Boltzmann equation in PET-MAD, on a structure that the potential relaxed and DFT didn't gives cubic Be4PoTe3 (P-43m) (temperature: 300) a mean lattice thermal conductivity at 300 K by the Boltzmann equation in a learned potential of 39.90 W/(m K), a lattice thermal conductivity in its best direction at 300 K by the Boltzmann equation in a learned potential of 39.90 W/(m K), a lattice thermal conductivity in its worst direction at 300 K by the Boltzmann equation in a learned potential of 39.90 W/(m K), a ratio of the best direction's lattice thermal conductivity to the worst's at 300 K by the Boltzmann equation in a learned potential of 1.00, a mean lattice thermal conductivity with one isotope of each element at 300 K by the Boltzmann equation in a learned potential of 50.83 W/(m K) and a mean width of the phonons, as a share of their frequency, at 300 K by the Boltzmann equation in a learned potential of 0.39 %.
Boltzmann equation in PET-MAD, on a structure that the potential relaxed and DFT didn't predicts that monoclinic Ba2TiO4 (temperature: 300) has a mean lattice thermal conductivity at 300 K by the Boltzmann equation in a learned potential of 1.20 W/(m K), a lattice thermal conductivity in its best direction at 300 K by the Boltzmann equation in a learned potential of 1.43 W/(m K), a lattice thermal conductivity in its worst direction at 300 K by the Boltzmann equation in a learned potential of 1.06 W/(m K), a ratio of the best direction's lattice thermal conductivity to the worst's at 300 K by the Boltzmann equation in a learned potential of 1.34, a mean lattice thermal conductivity with one isotope of each element at 300 K by the Boltzmann equation in a learned potential of 1.20 W/(m K) and a mean width of the phonons, as a share of their frequency, at 300 K by the Boltzmann equation in a learned potential of 4.89 %.
Boltzmann equation in PET-OMAD, on a structure that the potential relaxed and DFT didn't predicts that Be2SiO4 (I-42d) (temperature: 300) has a mean lattice thermal conductivity at 300 K by the Boltzmann equation in a learned potential of 74.47 W/(m K), a lattice thermal conductivity in its best direction at 300 K by the Boltzmann equation in a learned potential of 74.49 W/(m K), a lattice thermal conductivity in its worst direction at 300 K by the Boltzmann equation in a learned potential of 74.43 W/(m K), a ratio of the best direction's lattice thermal conductivity to the worst's at 300 K by the Boltzmann equation in a learned potential of 1.00, a mean lattice thermal conductivity with one isotope of each element at 300 K by the Boltzmann equation in a learned potential of 75.37 W/(m K) and a mean width of the phonons, as a share of their frequency, at 300 K by the Boltzmann equation in a learned potential of 0.33 %.
Boltzmann equation in PET-MAD, on a structure that the potential relaxed and DFT didn't gives BaLa2ThO6 (P-3m1) (temperature: 300) a mean lattice thermal conductivity at 300 K by the Boltzmann equation in a learned potential of 2.57 W/(m K), a lattice thermal conductivity in its best direction at 300 K by the Boltzmann equation in a learned potential of 2.84 W/(m K), a lattice thermal conductivity in its worst direction at 300 K by the Boltzmann equation in a learned potential of 2.03 W/(m K), a ratio of the best direction's lattice thermal conductivity to the worst's at 300 K by the Boltzmann equation in a learned potential of 1.40, a mean lattice thermal conductivity with one isotope of each element at 300 K by the Boltzmann equation in a learned potential of 2.58 W/(m K) and a mean width of the phonons, as a share of their frequency, at 300 K by the Boltzmann equation in a learned potential of 4.30 %.
Boltzmann equation in PET-MAD, on a structure that the potential relaxed and DFT didn't predicts that Ge3As2 (C2/m) (temperature: 300) has a mean lattice thermal conductivity at 300 K by the Boltzmann equation in a learned potential of 15.23 W/(m K), a lattice thermal conductivity in its best direction at 300 K by the Boltzmann equation in a learned potential of 25.53 W/(m K), a lattice thermal conductivity in its worst direction at 300 K by the Boltzmann equation in a learned potential of 7.98 W/(m K), a ratio of the best direction's lattice thermal conductivity to the worst's at 300 K by the Boltzmann equation in a learned potential of 3.20, a mean lattice thermal conductivity with one isotope of each element at 300 K by the Boltzmann equation in a learned potential of 16.08 W/(m K) and a mean width of the phonons, as a share of their frequency, at 300 K by the Boltzmann equation in a learned potential of 0.56 %.
Boltzmann equation in PET-MAD, on a structure that the potential relaxed and DFT didn't predicts that triclinic Co2Sn3Te2S (P-1) (temperature: 300) has a mean lattice thermal conductivity at 300 K by the Boltzmann equation in a learned potential of 4.20 W/(m K), a lattice thermal conductivity in its best direction at 300 K by the Boltzmann equation in a learned potential of 5.10 W/(m K), a lattice thermal conductivity in its worst direction at 300 K by the Boltzmann equation in a learned potential of 3.38 W/(m K), a ratio of the best direction's lattice thermal conductivity to the worst's at 300 K by the Boltzmann equation in a learned potential of 1.51, a mean lattice thermal conductivity with one isotope of each element at 300 K by the Boltzmann equation in a learned potential of 4.28 W/(m K) and a mean width of the phonons, as a share of their frequency, at 300 K by the Boltzmann equation in a learned potential of 0.87 %.
Boltzmann equation in PET-MAD, on a structure that the potential relaxed and DFT didn't predicts that orthorhombic CaB2O4 (Pbcn) (temperature: 300) has a mean lattice thermal conductivity at 300 K by the Boltzmann equation in a learned potential of 4.29 W/(m K), a lattice thermal conductivity in its best direction at 300 K by the Boltzmann equation in a learned potential of 8.04 W/(m K), a lattice thermal conductivity in its worst direction at 300 K by the Boltzmann equation in a learned potential of 2.02 W/(m K), a ratio of the best direction's lattice thermal conductivity to the worst's at 300 K by the Boltzmann equation in a learned potential of 3.97, a mean lattice thermal conductivity with one isotope of each element at 300 K by the Boltzmann equation in a learned potential of 4.49 W/(m K) and a mean width of the phonons, as a share of their frequency, at 300 K by the Boltzmann equation in a learned potential of 3.75 %.
Boltzmann equation in PET-MAD, on a structure that the potential relaxed and DFT didn't predicts that monoclinic ScSe2 (C2/m) (temperature: 300) has a mean lattice thermal conductivity at 300 K by the Boltzmann equation in a learned potential of 4.97 W/(m K), a lattice thermal conductivity in its best direction at 300 K by the Boltzmann equation in a learned potential of 6.81 W/(m K), a lattice thermal conductivity in its worst direction at 300 K by the Boltzmann equation in a learned potential of 2.03 W/(m K), a ratio of the best direction's lattice thermal conductivity to the worst's at 300 K by the Boltzmann equation in a learned potential of 3.36, a mean lattice thermal conductivity with one isotope of each element at 300 K by the Boltzmann equation in a learned potential of 5.06 W/(m K) and a mean width of the phonons, as a share of their frequency, at 300 K by the Boltzmann equation in a learned potential of 1.80 %.